Formula, Space group, Method, Result
CaPtAg, Cmcm, DFT (r2SCAN), interband ε2 (0.5 eV) 37; interband ε2 (0.75 eV) 24; interband ε2 (1 eV) 8.5; interband ε2 (1.25 eV) 8.3; interband ε2 (1.5 eV) 14; interband ε2 (2 eV) 13
Mn₂Ni₃Si, "P6₃/mmc, No. 194", DFT (r2SCAN), interband ε2 (3 eV) 14; interband ε2 (5 eV) 6.3
MgAgZn, "Imma, No. 74", DFT (r2SCAN), interband ε2 (0.5 eV) 44; interband ε2 (0.75 eV) 42; interband ε2 (1 eV) 53; interband ε2 (1.25 eV) 49; interband ε2 (1.5 eV) 33; interband ε2 (2 eV) 16
LaMgGaGe₂, "P3m1, No. 156", DFT (r2SCAN), interband ε2 (0.5 eV) 8.5; interband ε2 (0.75 eV) 10; interband ε2 (1 eV) 22; interband ε2 (1.25 eV) 23; interband ε2 (1.5 eV) 27; interband ε2 (2 eV) 19
SrRhCuSi₂, "I-4m2, No. 119", DFT (r2SCAN), interband ε2 (0.5 eV) 63; interband ε2 (0.75 eV) 44; interband ε2 (1 eV) 26; interband ε2 (1.25 eV) 13; interband ε2 (1.5 eV) 11; interband ε2 (2 eV) 5.7
D022 VPt3, I4/mmm, DFT (r2SCAN), interband ε2 (3 eV) 23; interband ε2 (5 eV) 6.3
NiAuS₂, "R-3m, No. 166", DFT (r2SCAN), interband ε2 (3 eV) 8.0; interband ε2 (5 eV) 10
LaRh₂In, "P4/mmm, No. 123", DFT (r2SCAN), interband ε2 (3 eV) 14; interband ε2 (5 eV) 11
La₆Rh₂PtN, "R3, No. 146", DFT (r2SCAN), interband ε2 (0.5 eV) 69; interband ε2 (0.75 eV) 44; interband ε2 (1 eV) 31; interband ε2 (1.25 eV) 23; interband ε2 (1.5 eV) 20; interband ε2 (2 eV) 14
Ca₂Rh₄AlSi₃, "P-4m2, No. 115", DFT (r2SCAN), interband ε2 (3 eV) 9.9; interband ε2 (5 eV) 5.1
Zr₃Co₂Pd, "P4/mmm, No. 123", DFT (r2SCAN), interband ε2 (0.5 eV) 72; interband ε2 (0.75 eV) 64; interband ε2 (1 eV) 37; interband ε2 (1.25 eV) 23; interband ε2 (1.5 eV) 17; interband ε2 (2 eV) 17
Ca2Ag3Sn2, C2/m, DFT (r2SCAN), interband ε2 (3 eV) 10; interband ε2 (5 eV) 5.1
TaNb₂VN, "P4/mmm, No. 123", DFT (r2SCAN), interband ε2 (3 eV) 17; interband ε2 (5 eV) 11
LaCu₃Al₂, "Cmmm, No. 65", DFT (r2SCAN), interband ε2 (0.5 eV) 50; interband ε2 (0.75 eV) 39; interband ε2 (1 eV) 25; interband ε2 (1.25 eV) 20; interband ε2 (1.5 eV) 19; interband ε2 (2 eV) 18
Fe₇Co, "Immm, No. 71", DFT (r2SCAN), interband ε2 (3 eV) 16; interband ε2 (5 eV) 6.0
Hf₆InN, "R-3, No. 148", DFT (r2SCAN), interband ε2 (3 eV) 13; interband ε2 (5 eV) 6.9